First-principles data

Compound; Symmetry; Case; Method; Result
A15 V3Ir; Pm-3n; -; r2SCAN meta-GGA; "calculated density 10.65 g cm⁻³; ΔE vs. competing phases -148 meV atom⁻¹; energy of cohesion 5.83 eV atom⁻¹; total density of states (TDOS) at E_F 0.44 per eV per atom"
tetragonal Fe4Pt4Ni; I4/mmm; (100) face, film thickness 4.0 Å; DFT (PBEsol); "density of states within about 0.2 eV of the Fermi energy 1.255 states/eV per atom; maximum local spin moment 2.987 μB"
orthorhombic Ca3SbP; Pnma; -; r2SCAN+rVV10 shifted to the HSE06 gap; "zero-frequency electronic refractive index 2.79; ε_∞ 7.81; refractive index at 589 nm 3.51; long-wavelength Δn 0.060; birefringence (λ = 589 nm) 0.165; optical absorption edge at 1 μm⁻¹ (direct transitions only) 2.00 eV"
trigonal Sr3Te2S; P-3m1; electrons in the conduction band; HSE06+SOC; "max. power factor/τ (T = 300 K) 10 ×10¹⁰ W/(m K² s); max. power factor/τ (T = 600 K) 28 ×10¹⁰ W/(m K² s); max. power factor/τ (T = 900 K) 50 ×10¹⁰ W/(m K² s)"